DFT results

crystal  symmetry  functional  remark  result
Li<sub>4</sub>MnO<sub>3</sub>  No. 119  r2SCAN  -  total magnetic moment 0.00 μB/formula unit
LaNiGa2  Cmmm  PBEsol  -  total spin moment 0.00 μB per formula unit
A-lanthanum oxide  -  r2SCAN  -  total magnetic moment per formula unit 0.00 μB
B<sub>4</sub>HfMo  No. 191  r2SCAN  -  total spin moment 0.00 μB per formula unit
BCoFe  No. 46  r2SCAN  -  magnetic moment per formula unit 3.7 μB
Cs<sub>3</sub>Pd<sub>6</sub>Se<sub>8</sub>  No. 38  PBEsol  -  total spin moment 0.00 μB/formula unit
I<sub>6</sub>Mg<sub>2</sub>Mn  No. 12  r²SCAN+rVV10  another spin order may be lower  magnetic moment 5.00 μB per formula unit
NTiV  No. 119  r2SCAN  -  net magnetic moment 0.2 μB per formula unit